{"formula": "Na3AlAs2", "sg": "Ibam", "xc": "r²SCAN", "net magnetization [Bohr magnetons per atom]": 0.00}
{"formula": "FrCa2Ta3O10", "sg": "P4/mmm, no. 123", "xc": "r²SCAN", "electron effective mass m* [m_e]": 0.45}
{"formula": "CaCuMn2Tc4O12", "sg": "Immm, no. 71", "xc": "r2SCAN+U", "compression modulus [GPa]": 215}
{"formula": "Mg4ZnS4Te", "sg": "I-4, no. 82", "xc": "mBEEF", "enthalpy of formation [eV per atom]": -1.33}